Formula & Symmetry & Theory & Remark & Result \\
\hline
TiPtZn2 & F-43m, no. 216 & DFT-r2SCAN & - & net magnetic moment 0.00 μB per formula unit \\
L12 ThRh3 & - & optB86b-vdW & - & magnetic moment 0.00 μB per formula unit \\
Cs2NaCeBr6 & Fm-3m, no. 225 & r2SCAN+rVV10 & the magnetic order is undecided & total magnetic moment 1.0 μB per formula unit \\
CoSbO4 & I-4m2, no. 119 & DFT (LDA) & doubtful; another spin order may be lower & total spin moment per formula unit 0.66 μB \\
LiAlGe5 & C2, no. 5 & r2SCAN+rVV10 & - & magnetic moment 0.00 μB/formula unit \\
Gd3WO6(BO3) & P63 & DFT-r2SCAN & - & total magnetic moment 7.0 μB per formula unit \\
2H-NbS2 & - & r2SCAN+rVV10 & - & net magnetic moment 0.00 μB per formula unit \\
La2FeGaC & P4/mmm, no. 123 & DFT-r2SCAN & another spin order may be lower & total spin moment 1.41 μB per formula unit \\
Y6Co13Cu5 & R-3m, no. 166 & DFT-PBEsol & the magnetic order is undecided & total spin moment 12.52 μB/formula unit \\
Rb2ZnSnTe4 & I-4, no. 82 & DFT-HSE06 & - & total spin moment 0.00 μB per formula unit \\
Cs3P11 & R32, no. 155 & r2SCAN+rVV10 & - & magnetic moment 0.00 μB/formula unit \\
TbNi3GaB & P6/mmm & revTPSS & 4f moments left out & total spin moment 0.00 μB per formula unit \\